First-principles data

rhombohedral P2 Sr1 Tl2 (R3̄m, #166) by r2SCAN meta-GGA -> volume per atom 27.9 Å3/atom
BaIr2B2 (I4/mmm) by r2SCAN meta-GGA -> minimum over directions of the r2SCAN phonon-limited resistivity ρ at 300 K 23.50 μΩ cm, resistivity ratio of the least conductive to the most conductive direction at the r2SCAN level 1.86, phonon contribution to the resistivity at 77 K (Ziman formula, r2SCAN meta-GGA) 3.26 μΩ cm, phonon-limited temperature coefficient of resistivity α (r2SCAN, 300 K) 0.423 % per K, Drude mean free time of electrons at 300 K from the r2SCAN functional 16.8 fs, intraband plasma energy at the r2SCAN level 3.24 eV
tetragonal K1 Ni2 Te2 (I4/mmm, #139) by r2SCAN meta-GGA -> ⟨ε2^inter⟩ (λ = 800–2500 nm) 9.2, average 700–1350 nm optical absorption per particle volume for a small spherical nanoparticle in water 8.7 μm² per μm³, average 400–700 nm optical absorption per particle volume for a small spherical nanoparticle in water 16.9 μm² per μm³
orthorhombic Au1 O2 Rb1 (Cmcm, #63) by r2SCAN meta-GGA -> Debye velocity vD 1.44 km s⁻¹, longitudinal sound velocity along the fastest direction 5.40 km s⁻¹, minimum sound velocity over all directions 1.02 km s⁻¹, characteristic acoustic impedance of the polycrystalline material 17.6 MRayl, minimum lattice thermal conductivity at 300 K (Cahill model) 0.42 W/m·K
trigonal In1 N3 Sc1 Y1 (P3m1, #156) by PET-OMAD-S (machine-learned potential) -> C44 80.83 GPa, νH 0.266, longitudinal acoustic velocity (polycrystalline average) 6.954 km s⁻¹, polycrystalline shear wave velocity 3.927 km s⁻¹, elastic Debye temperature θD 558.4 K
tetragonal Ag2 Cu1 Nb1 Se4 (P4̄2m, #111) by vdW-DF-cx -> density ρ 5.52 g/cm³, ΔE vs. competing phases 31 meV atom⁻¹
monoclinic ordered Ge₀.₂₅Si₀.₇₅O₂ (P2/m, #10), neutral vacancy on the silicon sublattice (site 1 of 2), 48-atom cell by r2SCAN meta-GGA (remark: doubtful: the moment doesn't fit the electron count, so bands are partly filled on this k-mesh) -> net magnetic moment of the simulation cell (spin only) 3.776 μ_B, max. atomic spin moment ms 0.419 μ_B
HfWC (P3m1) by PET-OMat-S (machine-learned potential) (remark: without LO-TO splitting) -> highest optical phonon frequency at Γ 636 cm^-1
tetragonal Pb2 Se2 Te1 Zn1 (I4/mmm, #139) by DFT-LDA -> lowest optical phonon frequency at Γ (imaginary shown as negative) -64.72 cm^-1
rhombohedral F6 Pd1 Sn1 (R3̄, #148) by r2SCAN meta-GGA -> density ρ 5.00 g/cm³, ΔE vs. competing phases -58 meV atom⁻¹, atomisation energy per atom 3.81 eV atom⁻¹
alpha-CsCl, at 4.5 GPa by GW (G0W0 from PBE) -> theoretical lowest direct bandgap 7.398 eV; vs experiment: CsCl (CsCl type, Pm-3m) at ambient pressure: band gap = 8.3 eV (mostly low-temperature values)
orthorhombic Au1 Gd1 Y1 (Pnma, #62) by r2SCAN meta-GGA -> shear modulus 24 GPa, tensile modulus 65 GPa
rhombohedral Ca1 Hf1 O3 (R3c, #161) by r2SCAN meta-GGA -> theoretical Eg (direct) 5.35 eV
cubic I6 Po1 Tl2 (Fm3̄m, #225) by r2SCAN+rVV10 -> theoretical band-gap energy 1.55 eV
InGaS2 (Cm) by r2SCAN+rVV10 -> theoretical Eg (direct) 2.27 eV
triclinic Br3 Cl2 Co1 Mo1 (P1̄, #2) by r2SCAN+rVV10 -> heat of formation -0.85 eV atom⁻¹
cubic H3 La1 Pd1 (Pm3̄m, #221) by r2SCAN meta-GGA -> net magnetization 0.00 μB per atom
monoclinic Mn3 O8 Ti3 (P2₁/c, #14) by r2SCAN+U -> maximum on-site magnetic moment 4.19 μ_B, saturation magnetic polarisation Js 0.00 T, lowest energy among non-FM spin configurations, referenced to FM -43 meV per magnetic atom
M'-type GdTaO₄ by DFT (PBE) -> density ρ 8.60 g/cm³, ΔE vs. competing phases -51 meV atom⁻¹, atomisation energy per atom 7.28 eV atom⁻¹
rhombohedral Ba2 O6 Sr1 W1 (R3, #146) by r2SCAN meta-GGA -> density ρ 6.34 g/cm³, ΔE vs. competing phases 102 meV atom⁻¹, atomisation energy per atom 5.98 eV atom⁻¹
tetradymite-type Bi2Te2Se (R-3m) by r2SCAN, of the electrons alone, at long wavelengths -> double refraction 0.963, optical refractive index 4.463
trigonal Si1 Ta1 V1 (P3m1, #156) by PET-MAD-S 1.6 (machine-learned potential) -> lowest optical phonon frequency at Γ (imaginary shown as negative) 145.6 cm^-1
hexagonal EuCl₃ by r2SCAN+rVV10 -> density ρ 4.36 g/cm³, ΔE vs. competing phases 30 meV atom⁻¹, atomisation energy per atom 3.95 eV atom⁻¹; vs experiment: density = 4.41 g/cm³ (hexagonal, 298 K, X-ray density)
cubic Au1 Sn2 (Fm3̄m, #225) by DFT (PBEsol) -> theoretical band-gap energy 0.00 eV; vs experiment: Au1 Sn2 (Pbca): band gap = 0 eV (a metal, no gap)